Calculated properties

Formula & Symmetry & Case & Functional & Remark & Formation energy [eV atom⁻¹] \\
\hline
Sr₂IrCuN & P4/mmm & - & r²SCAN & - & -0.45 \\
Mg₂ZrRh₂ & Cmmm & - & r²SCAN & - & -0.59 \\
Nb₂CoAl₃ & R3̄m & - & SevenNet-l3i5 (machine-learned potential) & - & -0.47 \\
LaAuSb₂ & P4/nmm & - & r²SCAN & - & -0.87 \\
Sr₄Al₂Ge₂BiAs & Pm & - & mBEEF & doubtful: it includes the strain energy of another functional's geometry & -0.61 \\
Sn(O₀.₉₃₇₅Te₀.₀₆₂₅)₂ & P4₂/mnm & random-alloy phase & r²SCAN & The cell didn't keep the structure that is given, since its atoms moved up to 2.2 Å from their sites, so its values are those of a distorted form; The semilocal gap was 1.58 eV narrower at other k-points than at the end members' valleys, so the gap is too wide by about that & -1.56 \\
Co3Ga2Ge & Cmmm & spins ferromagnetic & r²SCAN & doubtful: it includes the strain energy of another functional's geometry & -0.13 \\
ZrFe₄Zn & F4̄3m & - & r²SCAN & - & -0.06 \\
SrCaMgS₃ & C2/c & - & MACE-MPA-0+D3(BJ) (machine-learned potential) & - & -2.01 \\
orthorhombic K₂Co₂(SO₄)₃ & - & - & r²SCAN+U & - & -1.77 \\
Ta2CrWN2 & P21/m & - & MS-PBEl & doubtful: it includes the strain energy of another functional's geometry & -0.63 \\
C₁₇H₁₆O₃ & P2₁ & - & r²SCAN+rVV10 & - & -0.15 \\